First-principles data

With r2SCAN+rVV10 with HSE06 band edges, we obtain for Pt(111) on Ga2O3(01−12) (corundum structure) an electron barrier of 1.77 eV. In the lab, Pt on Ga2O3 (β) shows a Schottky barrier for electrons of 1.39 eV (single crystal, (100) face, 298 K, I-V thermionic emission).
Calculations on Ba3(BO3)2 (R-3c) with r²SCAN yield an electron Frohlich coupling of 2.91, an electron polaron binding of 138 meV, an electron polaron mass of 0.91 m_e and a mean longitudinal polar phonon of 45 meV.
With HSE, we obtain for TlS2O6F2 (P-3, trigonal) a sizes of the largest moments within atomic spheres (Tl) of 0.30 μB.
Calculations on KMnGa2(PO4)3·2H2O (C2/c, monoclinic) with HSE yield an electronic permittivity of 2.50, a refractive index of 1.58, a birefringence of 0.020, a reflectance below the gap of 0.051 and an electronic polarisability of 23.1 Å³ per formula unit.
With HSE, we obtain for an antimony atom occupying a germanium lattice site (site 3 of 5) in Ge5Si2C (Pm, monoclinic) (site fraction 1/20) a density of states within about 0.4 eV of the Fermi level of 0.069 states/eV per atom.
With HSE, we obtain for VO2F (Pnma, orthorhombic) a theoretical band gap of 4.1 eV.
With HSE, we obtain for In4TeSe2 (Pnnm, orthorhombic) a theoretical least direct gap of 0.55 eV.
With r²SCAN, we obtain for TbNi2Si2 (I4/mmm, tetragonal) (remark: metallic, and in good metals electrons carry most of the heat) an electronic thermal conductivity by Wiedemann Franz at 300 K of 43 W/(m K), a bulk over shear modulus of 1.88, a longitudinal sound speed of 5.81 km/s, a transverse sound speed of 3.24 km/s, a mean sound speed of 3.61 km/s, a Debye temperature of 438 K and a minimum lattice thermal conductivity of 1.1 W/(m K).
With r2SCAN shifted to the HSE06 gap, we obtain for ZnCrTiS4 (Imma) a refractive index at 589 nm (along a) of 3.31, a refractive index at 589 nm (along b) of 2.97 and a refractive index at 589 nm (along c) of 3.40.
Calculations on an iron atom occupying an indium lattice site (site 3 of 4) in In4NP2As (P1, triclinic) (site fraction 1/16) with r²SCAN (remark: doubtful: the moment doesn't fit the electron count, so bands are partly filled on this k-mesh) yield a net spin moment of the cell of 4.889 μB and a largest spin moment on one atom of 3.642 μB.
Calculations on Pa-3 PdSb2(110) on Pm-3m NdHg(110) with r2SCAN+rVV10 yield a work of separation of 2.24 J/m², a shortest distance across of 2.93 Å and a contact potential of 0.997 eV.
With r²SCAN, we obtain for Hf3ZrZn2 (P4/mmm) an energy of formation of -0.1 eV per atom.
With r²SCAN, we obtain for CaMgAg (C2/m, monoclinic) a reflectance (450 nm) of 75 %, a reflectance (550 nm) of 80 %, a reflectance (633 nm) of 79 % and a reflectance (650 nm) of 79 %.
Calculations on Mn2Fe3 (P4/mmm, tetragonal) with r²SCAN yield a width of hyperbolic range of 0.00 eV and a mean interband ε2 from 800 to 2500 nm of 58.
Calculations on ThBi2 (P4/nmm) with r2SCAN+rVV10 yield a field gradient Vzz (Th) of 6.04 ×10²¹ V/m², a field gradient's asymmetry (Th) of 0.00, a quadrupole coupling size (Th) of 455 MHz and a highest NQR line (Th) of 136 MHz.
With rev-vdW-DF2, we obtain for ZrI2Cl (Amm2, orthorhombic) a density of states within about 0.4 eV of the Fermi level of 0.601 states/eV per atom.